Computed values

Within SevenNet-l3i5 (machine-learned potential), ScN [P-6m2, no. 187] is found to have a cell volume (2 atoms) of 23.53 Å³.

AuCu [Pm-3m, no. 221] was studied in r²SCAN-L, where its cell volume equals 29.82 Å³ and its number of atoms in the cell equals 2.

Within PET-OMat-S (machine-learned potential), La2Ag3Ga [Cm, no. 8] is found to have a cell volume of 291.4 Å³, a number of atoms in the cell of 12 and a volume per atom of 24.28 Å³.

Within r²SCAN+rVV10, RbTlBr3 [C2/m, no. 12] is found to have a cell volume (40 atoms) of 1330 Å³.

Within PBE+D3(BJ), AuScCl4 [C2/m] is found to have a cell volume (12 atoms) of 309.9 Å³.

Y7NiPd2H [Cmc21, no. 36] was studied in DFT (r2SCAN), where its cell volume equals 1064 Å³ and its number of atoms in the cell equals 44.

Within rVV10, GaAlSb2S6 [R3m] is found to have a cell volume (hexagonal axes) of 664.7 Å³, a number of formula units Z of 3 and a volume per atom of 22.16 Å³.

Ni4Ru3Al [Pmmm, no. 47] was studied in DFT (r2SCAN), where its cell volume equals 96.11 Å³, its number of atoms in the cell equals 8 and its volume per atom equals 12.01 Å³.

Within DFT (r2SCAN), Ta4NbVN6 [P-6, no. 174] is found to have a cell volume of 133.2 Å³ and a number of atoms in the cell of 12.

Hf2CN [P4/mmm] was studied in PET-OMat-S (machine-learned potential), where its cell volume equals 48.39 Å³ and its number of atoms in the cell equals 4.

ScInN2 [P4/mmm] was studied in DFT (LDA), where its cell volume (4 atoms) equals 46.31 Å³ and its volume per atom equals 11.58 Å³.

Within DFT-PBEsol, BaNi2AsP [I4mm, no. 107] is found to have a cell volume of 186.5 Å³, a number of atoms in the cell of 10 and a volume per atom of 18.65 Å³.